DFT results

CrB-type niobium monoboride; PBEsol, fully quasi-harmonic; fully quasi-harmonic average linear thermal expansivity at 300 K using the PBEsol functional 5.0 10⁻⁶/K; vs experiment: linear thermal expansion coefficient 12.9 10⁻⁶/K (300 to 1300 K)
Ac4 Sn3 [I-43d, No. 220]; PBEsol; fully quasi-harmonic average linear thermal expansivity at 300 K using the PBEsol functional 11.6 10⁻⁶/K; magnitude ratio of negative to positive mode contributions to the CTE at 300 K (PBEsol) 0.0 %
Ca5 Ge6 Pd6 [Im-3m, No. 229]; PBEsol; fully quasi-harmonic average linear thermal expansivity at 300 K using the PBEsol functional 14.5 10⁻⁶/K; magnitude ratio of negative to positive mode contributions to the CTE at 300 K (PBEsol) 0.0 %
C2 Mo2 V1 [Cmc2_1, No. 36]; PBEsol; fully quasi-harmonic average linear thermal expansivity at 300 K using the PBEsol functional 5.1 10⁻⁶/K; absolute ratio of negative- to positive-Grüneisen mode contributions to thermal expansion at 300 K (PBEsol) 0.0 %